Calculated properties

r2SCAN meta-GGA predicts that HfZnGa<sub>5</sub>P<sub>7</sub> (071) (C222) has an E<sub>surf</sub> of 0.95 J/m².

r2SCAN meta-GGA gives Al<sub>2</sub>Si<sub>2</sub>O<sub>7</sub> (C2/c) a slope of E<sub>g</sub> versus pressure of 58.7 meV/GPa, a computed dE_g/d ln V of -8.11 eV, a computed a<sub>V</sub> (lowest direct gap) of -8.11 eV and a hydrostatic bulk modulus of 138 GPa.

HSE06 hybrid DFT gives Mg7Al22O40 (Cm) a computed VBM–CBM gap of 5.60 eV.

HSE06+SOC gives the junction between GaP<sub>0.3125</sub>As<sub>0.6875</sub> and Sn<sub>0.0625</sub>Ge<sub>0.9375</sub>, (110) orientation, at the in-plane lattice constant of GaAs (remark: this method failed a lab check: barrier for electrons) a CBM of Sn0.0625Ge0.9375 relative to GaP0.3125As0.6875 of -0.209 eV.